r2SCAN run on sodium calcium neptunium oxide Na2CaNpO4 in P2/m finished: cohesive energy of the solid = 5.29 eV atom⁻¹, density = 5.68 g/cc, spin-orbit-corrected formation energy per atom = -2.796 eV atom⁻¹
r2SCAN run on Ba4Mg in I4/mmm finished: cohesive energy of the solid = 2.00 eV atom⁻¹, density = 3.30 g/cc
r2SCAN run on GdNpO4 in P4/mmm finished: cohesive energy of the solid = 6.85 eV atom⁻¹, density = 9.88 g/cc, spin-orbit-corrected formation energy per atom = -3.577 eV atom⁻¹
AFQMC run on CO2 in P4_2/mnm, relaxed from P42/mnm finished: cohesive energy of the solid = 5.696 eV atom⁻¹
r2SCAN run on CePuPS in R3m finished: cohesive energy of the solid = 5.33 eV atom⁻¹, density = 7.76 g/cc, spin-orbit-corrected formation energy per atom = -1.948 eV atom⁻¹
AFQMC run on MgB2GeO6 in R-3 finished: cohesive energy of the solid = 5.956 eV atom⁻¹
r2SCAN run on cerium ruthenium hydride CeRuH4 in Cmcm finished: cohesive energy of the solid = 3.77 eV atom⁻¹, density = 6.79 g/cc
r²SCAN+rVV10 run on protactinium plutonium bromide PaPuBr5 in P2_1/m finished: cohesive energy of the solid = 4.28 eV atom⁻¹, density = 6.83 g/cc, spin-orbit-corrected formation energy per atom = -1.670 eV atom⁻¹